Simulation summary

formula, space group, system, functional, result
Ag₂P₃, "C2/m, no. 12", -, "r2SCAN, harmonic", lowest optical phonon at Γ (negative if imaginary) by r2SCAN 38 cm⁻¹; highest phonon at Γ without the LO shift by r2SCAN 468 cm⁻¹; lowest phonon among the waves that double the cell (negative if imaginary) by r2SCAN -4 cm⁻¹; top of the phonon spectrum by r2SCAN 474 cm⁻¹
Zr2InN, P63/mmc, element: In, "r2SCAN, harmonic", "lowest optical phonon at Γ (negative if imaginary) by r2SCAN 66 cm⁻¹; highest phonon at Γ without the LO shift by r2SCAN 507 cm⁻¹; lowest phonon among the waves that double the cell (negative if imaginary) by r2SCAN 38 cm⁻¹; most imaginary phonon (negative, or 0 if there is none) by r2SCAN 0 cm⁻¹; top of the phonon spectrum by r2SCAN 515 cm⁻¹; mean phonon frequency by r2SCAN 237 cm⁻¹"